First-principles data

LDA predicts that FeSi₂ [Fm-3m] has a conventional cell volume (12 atoms) of 150.3 Å³ and a volume per atom of 12.53 Å³. r²SCAN predicts that L12 TiAl3 [Pm-3m] has a conventional cell volume of 61.92 Å³ and a number of formula units Z of 1. r²SCAN gives UIrGe [P-62m] a conventional cell volume of 167.8 Å³ and a number of atoms in the cell of 9. r²SCAN predicts that RuPt₁₅B₁₆ [Cm] has a conventional cell volume (Z = 2) of 740.5 Å³. HISS predicts that Nb₅MnRh₄ [P4/mmm] has a conventional cell volume (Z = 1) of 152.0 Å³. GGA-PBEsol gives B2 CuPd [Pm-3m] a conventional cell volume (Z = 1) of 26.16 Å³ and a volume per atom of 13.08 Å³. r2SCAN+rVV10 predicts that C₂₂H₃₈Cl₂O₈P₂Pt [P-1] has a conventional cell volume of 654.8 Å³ and a number of formula units Z of 1. r²SCAN gives Cs₄(N₃)₃Br [Im-3] a conventional cell volume (28 atoms) of 681.0 Å³. r²SCAN gives Mg₄NbRh₄Ga [R-3m] a conventional cell volume (hexagonal axes) of 464.1 Å³ and a number of formula units Z of 3. r²SCAN gives Mg₃NbGa₃ [R-3m] a conventional cell volume (hexagonal axes, 21 atoms) of 408.0 Å³ and a volume per atom of 19.43 Å³. HSE predicts that BaCu₄SnSe₄ [Amm2] has a conventional cell volume of 451.0 Å³ and a number of formula units Z of 2. mBEEF predicts that InNbO₄ [F-43m] has a conventional cell volume (Z = 4) of 699.8 Å³ and a volume per atom of 29.16 Å³. r²SCAN predicts that AcFeIO₆ [P312] has a conventional cell volume (9 atoms) of 130.6 Å³. r2SCAN+rVV10 gives K₂Se₅ [P2₁2₁2₁] a conventional cell volume (Z = 4) of 812.0 Å³. r²SCAN predicts that HfNi₆Sn [P4/mmm] has a conventional cell volume of 100.5 Å³ and a number of atoms in the cell of 8. r²SCAN predicts that InSnBr₃ [R3c] has a conventional cell volume (hexagonal axes) of 1127 Å³ and a number of formula units Z of 6. GGA-PBE gives PtCuAl2 [P3m1] a conventional cell volume of 60.09 Å³, a number of atoms in the cell of 4 and a volume per atom of 15.02 Å³. GGA-PBEsol gives PdPt3SiGe3 [Pm] a conventional cell volume of 126.3 Å³ and a number of atoms in the cell of 8. r²SCAN gives Ba₂IrNiZn₆ [R-3m] a conventional cell volume (hexagonal axes) of 644.5 Å³ and a number of atoms in the cell of 30. r²SCAN gives InGaSn₃ [P2₁/m] a conventional cell volume of 268.3 Å³, a number of formula units Z of 2 and a volume per atom of 26.83 Å³. MACE-MPA-0 (machine-learned potential) predicts that Cu₃Al [I4/mmm] has a conventional cell volume of 99.64 Å³ and a number of formula units Z of 2. PBE+U gives Sr₂(VO)₃(SeO₃)₅ [Pnma] a conventional cell volume of 1718 Å³ and a number of atoms in the cell of 112. GGA-PBE gives Mn24Co4Al [I-43m] a conventional cell volume (58 atoms) of 637.4 Å³. rev-vdW-DF2 gives SnGe₃Br₈ [P-6m2] a conventional cell volume of 392.4 Å³, a number of atoms in the cell of 12 and a volume per atom of 32.70 Å³.